Computed values

Sb₄Se₃ (R3̄m) was studied in r2SCAN + spin-orbit coupling (remark: The undoped crystal's own electrons and holes change the coefficient by 10 μV/K or more up to 10¹⁹ per cm³ at 300 K, up to 10²⁰ at 600 K and up to 10²⁰ at 900 K, and the second set's often at heavier doping and lower temperature too. Those values, of which some even have their sign reversed, hang on the gap, and on giving electrons and holes the same relaxation time. r2SCAN usually makes a gap too narrow. HSE06 gives these bands a gap of 0.04 eV), where its intrinsic S at 300 K equals 52 uV/K and its intrinsic S at 600 K equals 20 uV/K.